formula  symmetry  system  method  result
KH3PO3F  P21/c  electrons  r²SCAN with spin–orbit coupling  S (600 K, doping 1e+18 cm⁻³) -725 uV/K; S (600 K, doping 1e+19 cm⁻³) -527 uV/K; S (600 K, doping 1e+20 cm⁻³) -328 uV/K; S (600 K, doping 1e+21 cm⁻³) -134 uV/K
AuTe2Cl  Cmcm  holes  HSE06 with spin–orbit coupling  (S²σ/τ)_max at T = 300 K 1.6 ×10¹⁰ W/(m K² s); (S²σ/τ)_max at T = 600 K 4.6 ×10¹⁰ W/(m K² s); (S²σ/τ)_max at T = 900 K 9.9 ×10¹⁰ W/(m K² s)
TaSc2C2  P-3m1  -  r²SCAN  formation energy from the elements -0.76 eV per atom
Rh4MgCu2S8  R-3m  -  HSE06 with spin–orbit coupling  intrinsic thermopower at 600 K -598 uV/K; intrinsic thermopower at 900 K -432 uV/K
AlInF6  P-31c  -  r²SCAN  static relative permittivity 5.6
Rb2Bi2Se3O9F2  Cm  Rb vacancy (V_{Rb}) diffusion, ion charge: 1, path: the easiest that leads in all three directions  r²SCAN on a learned potential's paths  3D migration barrier 2.93 eV
ScFeBa2O5  P21/m  -  HSE06  largest sphere-integrated Fe moment magnitude 3.72 μB; largest sphere-integrated O moment magnitude 0.18 μB
La2SbN  P4/nmm  -  r²SCAN+rVV10  density 6.40 g/cc; signed distance to the hull of all other phases (positive above) -39 meV per atom; cohesive energy per atom 5.62 eV per atom